Computed values

Calculations on In₂BiSb (#115) with r²SCAN+rVV10 yield a permittivity at 633 nm (ε1) of 7.8 and a permittivity at 633 nm (ε2) of 14.
Calculations on V₄W₃Mo₄ (#12) with r2SCAN meta-GGA yield a permittivity at 633 nm (ε1) of -1.3 and a permittivity at 633 nm (ε2) of 26.
Calculations on Sc₂Zn₁₆Si (#160) with r2SCAN meta-GGA yield a permittivity at 633 nm (ε1) of 2.8 and a permittivity at 633 nm (ε2) of 31.
Calculations on Pd6Au5Al (Immm) with r2SCAN meta-GGA yield a permittivity at 633 nm (ε1) of -8.6 and a permittivity at 633 nm (ε2) of 18.
Calculations on Ni₉ZnSi₂ (#123) with r2SCAN meta-GGA yield a permittivity at 633 nm (ε1) of -12 and a permittivity at 633 nm (ε2) of 26.
With r2SCAN meta-GGA, we obtain for V₆CoAl (#200) a permittivity at 633 nm (ε1) of -9.7 and a permittivity at 633 nm (ε2) of 34.
Calculations on NiPtGa₆ (#12) with r2SCAN meta-GGA yield a permittivity at 633 nm (ε1) of -12 and a permittivity at 633 nm (ε2) of 21.
With r²SCAN+rVV10, we obtain for Sr₄S₃ (#166) a permittivity at 633 nm (ε1) of 3.4 and a permittivity at 633 nm (ε2) of 1.4.